First-principles data

C2H4O [P21/c, No. 14]; r²SCAN + SOC; spin-orbit-induced spin splitting in the valence band: 0.00 meV; α (VB spin splitting): 0.00 eV Å; magnitude of the conduction-band spin splitting: 0.00 meV; conduction-band spin-splitting constant α: 0.00 eV Å